RbCuMnCl5 [C2/c]
functional: r2SCAN+U+rVV10
cell volume per atom: 25 Å^3/atom

Li2LaIO6 [R-3]
functional: DFT (r2SCAN)
cell volume per atom: 13 Å^3/atom